DFT results

TiFe6Ge6 (space group P6/mmm, hexagonal) | r²SCAN | volume scaling exponent of the magnetic moment 0.84 | modulus of hydrostatic compression 141 GPa
Co4Ni8Pt (space group C2/m) | r²SCAN | volume scaling exponent of the magnetic moment 0.49 | modulus of hydrostatic compression 218 GPa
Na3Cd2IrO6 (space group C2/m, monoclinic) | r²SCAN | volume scaling exponent of the magnetic moment 0.08 | modulus of hydrostatic compression 90.2 GPa
Co2VSe4 (space group C2/m, monoclinic) | r²SCAN | volume scaling exponent of the magnetic moment 0.99 | modulus of hydrostatic compression 88.0 GPa
Mn3Pd12Bi (space group P4/mmm) | r²SCAN | volume scaling exponent of the magnetic moment 0.17 | modulus of hydrostatic compression 157 GPa
HfMn4Zn (space group F-43m) | r²SCAN | volume scaling exponent of the magnetic moment 1.80 | modulus of hydrostatic compression 60.2 GPa
CeIrAl4Si2 (space group P4/mmm, tetragonal) | r²SCAN | volume scaling exponent of the magnetic moment 0.94 | modulus of hydrostatic compression 107 GPa
Fe4Pd2Pt3 (space group C2/m, monoclinic) | r²SCAN | volume scaling exponent of the magnetic moment 0.23 | modulus of hydrostatic compression 195 GPa
Ag6InO8(NO3) (space group Fmm2, orthorhombic) | r²SCAN | volume scaling exponent of the magnetic moment -0.07
FeInZrS3 (space group Cmcm, orthorhombic) | r²SCAN | volume scaling exponent of the magnetic moment 0.21 | modulus of hydrostatic compression 36.6 GPa
LaY3Co (space group C2/m) | r²SCAN | volume scaling exponent of the magnetic moment 1.39 | modulus of hydrostatic compression 42.3 GPa
MnFeNi4 (space group C2/m) | r²SCAN | volume scaling exponent of the magnetic moment 0.64 | modulus of hydrostatic compression 178 GPa
FeNiGa2 (space group P4/mmm, tetragonal) | r²SCAN | volume scaling exponent of the magnetic moment 1.43 | modulus of hydrostatic compression 150 GPa
TiCo3Al2 (space group Cmmm, orthorhombic) | r²SCAN | volume scaling exponent of the magnetic moment 2.31 | modulus of hydrostatic compression 172 GPa
Ta6MnSn2 (space group P-62m, hexagonal) | r²SCAN | volume scaling exponent of the magnetic moment 6.06 | modulus of hydrostatic compression 181 GPa
Y3Au2Si3 (space group Cmcm, orthorhombic) | r²SCAN | volume scaling exponent of the magnetic moment 0.44 | modulus of hydrostatic compression 102 GPa
HfCrC (space group P-62m) | r²SCAN | volume scaling exponent of the magnetic moment 2.03 | modulus of hydrostatic compression 226 GPa
Ba3AgIn (space group Cmcm, orthorhombic) | r2SCAN+rVV10 | volume scaling exponent of the magnetic moment 3.38 | modulus of hydrostatic compression 17.1 GPa
ordered Hf1.5Ti0.5Rh (space group P4/mmm, tetragonal) | r²SCAN | volume scaling exponent of the magnetic moment 1.22 | modulus of hydrostatic compression 154 GPa
MnPt4 (space group I4/m) | r²SCAN | volume scaling exponent of the magnetic moment 0.42 | modulus of hydrostatic compression 226 GPa
Zr2Co12P7 (space group P-6, hexagonal) | r²SCAN | volume scaling exponent of the magnetic moment 1.08 | modulus of hydrostatic compression 230 GPa
Y2Sc2CBi2 (space group I4/mmm) | r²SCAN | volume scaling exponent of the magnetic moment 1.33 | modulus of hydrostatic compression 74.5 GPa
VCo3Al2 (space group P4/mmm, tetragonal) | r²SCAN | volume scaling exponent of the magnetic moment 1.51 | modulus of hydrostatic compression 184 GPa
Cu2NiSbS4 (space group I-42m) | r²SCAN | volume scaling exponent of the magnetic moment 3.02 | modulus of hydrostatic compression 70.6 GPa
ZrCoNi2 (space group P4/mmm) | r²SCAN | volume scaling exponent of the magnetic moment 1.97 | modulus of hydrostatic compression 180 GPa
ZrFe (space group Pm-3m, cubic) | r²SCAN | volume scaling exponent of the magnetic moment 3.38 | modulus of hydrostatic compression 123 GPa
Y4C2Te (space group Cmcm) | r²SCAN | volume scaling exponent of the magnetic moment 0.23 | modulus of hydrostatic compression 89.1 GPa
Sr2CeIrO6 (space group P21/c, monoclinic) | r²SCAN | volume scaling exponent of the magnetic moment 0.26 | modulus of hydrostatic compression 151 GPa
Ca2Ru5B4 (space group Fmmm, orthorhombic) | r²SCAN | volume scaling exponent of the magnetic moment 1.44 | modulus of hydrostatic compression 168 GPa
Sc3ZrRh (space group C2/m, monoclinic) | r²SCAN | volume scaling exponent of the magnetic moment -1.17 | modulus of hydrostatic compression 79.7 GPa
Y2Co4GaGe3 (space group P-4m2) | r²SCAN | volume scaling exponent of the magnetic moment 5.08 | modulus of hydrostatic compression 114 GPa
MnCuP (space group Pnma) | r²SCAN | volume scaling exponent of the magnetic moment 0.58 | modulus of hydrostatic compression 100 GPa